1. Ni5PtCu10 intermetallic [Cmmm, orthorhombic]: EAM (force field) (remark: without LO-TO splitting) highest zone-center phonon 296 cm⁻¹
2. BaSc2As2 [I4/mmm]: PET-MAD-S 1.6 (machine-learned potential) (remark: without LO-TO splitting) highest zone-center phonon 288 cm⁻¹
3. copper(III) fluoride [C2/m, monoclinic], (001) biaxial strain, ε = -1.6%: HSE06+D3(BJ) (remark: without LO-TO splitting) highest zone-center phonon 537 cm⁻¹
4. Hg2Ge2P3Bi [C2]: PET-MAD-S 1.6 (machine-learned potential) (remark: without LO-TO splitting) highest zone-center phonon 342 cm⁻¹
5. BeZn3S3Se [P3m1, trigonal]: DFT (PBEsol) (remark: without LO-TO splitting) highest zone-center phonon 577 cm⁻¹
6. VWRhPt intermetallic [Pmmm, orthorhombic], shear strain of +4.5% between the [100] and [001] directions: HSEsol (remark: without LO-TO splitting) highest zone-center phonon 268 cm⁻¹
7. LaRhGa5 [P4/mmm]: PET-OMAD-S (machine-learned potential) (remark: without LO-TO splitting) highest zone-center phonon 224 cm⁻¹
8. Sc2Si4O11 [C2/c, monoclinic]: r2SCAN meta-GGA (remark: without LO-TO splitting) highest zone-center phonon 1211 cm⁻¹
9. CrSn12 intermetallic [Im-3, cubic]: DFT (PBEsol) (remark: without LO-TO splitting) highest zone-center phonon 115 cm⁻¹
10. MgPb5SSe5 [P2/m, monoclinic], (001) biaxial strain, ε = +3%: HSE06 hybrid DFT (remark: without LO-TO splitting) highest zone-center phonon 206 cm⁻¹
11. C16H12FeN6S4 [P2_1/c, monoclinic]: r2SCAN+rVV10 (remark: without LO-TO splitting) highest zone-center phonon 3293 cm⁻¹
12. MnSc2TiO6 (manganese scandium titanium oxide) [R3, rhombohedral]: r2SCAN+U (remark: without LO-TO splitting) highest zone-center phonon 667 cm⁻¹
13. InGaS2 (indium gallium sulfide) [P2_1/m, monoclinic], (010) biaxial strain, ε = +0.8%: MACE-MPA-0 (machine-learned potential) (remark: without LO-TO splitting) highest zone-center phonon 380 cm⁻¹
14. M-fergusonite dysprosium tantalate: r2SCAN meta-GGA (remark: without LO-TO splitting) highest zone-center phonon 822 cm⁻¹
15. C6N6O3 [P2_1/c, monoclinic]: HSE06+D3(BJ) (remark: without LO-TO splitting) highest zone-center phonon 2392 cm⁻¹
16. CuIn3P2S2 [P-4m2, tetragonal]: r2SCAN meta-GGA (remark: without LO-TO splitting) highest zone-center phonon 342 cm⁻¹